Within MACE-MPA-0 (machine-learned potential), rubidium sodium copper antimonide (RbNaCuSb) (space group P2<sub>1</sub>/m, No. 11) is found to have a volume of the unit cell of 238.3 Å³, a number of atoms in the cell of 8 and a volume per atom of 29.78 Å³.

Within GGA-PBEsol, sodium yttrium selenide (NaYSe<sub>2</sub>) (space group R-3m, No. 166) is found to have a volume of the unit cell (hexagonal axes, 12 atoms) of 298.9 Å³.

Within mBEEF, strontium calcium oxide (Sr<sub>5</sub>CaO<sub>6</sub>) (space group C2/m, No. 12) is found to have a volume of the unit cell of 407.3 Å³, a number of atoms in the cell of 24 and a volume per atom of 16.97 Å³.

ordered Hg<sub>0.75</sub>Mg<sub>0.25</sub>S<sub>0.25</sub>Te<sub>0.75</sub> (space group R3m, No. 160) was studied in SG4, where its volume of the unit cell (hexagonal axes) equals 764.8 Å³ and its number of atoms in the cell equals 24.

Within HSE06+D3, 3R-tungsten disulfide (space group R3m, No. 160) is found to have a volume of the unit cell (hexagonal axes) of 162.1 Å³ and a number of atoms in the cell of 9.

Within r²SCAN, rubidium strontium tin sulfide (Rb<sub>2</sub>SrSn<sub>2</sub>S<sub>4</sub>) (space group C2/m, No. 12) is found to have a volume of the unit cell of 550.1 Å³ and a number of formula units Z of 2.

calcium nickel manganese oxide (CaNiMnO<sub>4</sub>) (space group Pmc2<sub>1</sub>, No. 26) was studied in r2SCAN+U, where its volume of the unit cell equals 283.1 Å³ and its number of formula units Z equals 4.

β-AlGaO<sub>3</sub> was studied in r²SCAN, where its volume of the unit cell (Z = 4) equals 200.2 Å³.